First-principles data

InSiS3 (P-31m, trigonal) / AMSET without the carriers' screening of phonons (r2SCAN's bands fitted to HSE06's, with spin-orbit coupling) / share of polar phonons in the pure crystal's scattering of electrons at 900 K 96 % / ratio of the best axis's peak power factor with electrons at 900 K by AMSET to the worst axis's at that doping 1.9 / peak power factor with electrons at 900 K by AMSET along the best axis 5.5 μW/(cm K²) / conductivity with 10¹⁹ electrons per cm³ at 900 K by AMSET 35 S/cm / mobility with 10¹⁹ electrons per cm³ at 900 K by AMSET 22 cm²/(V s)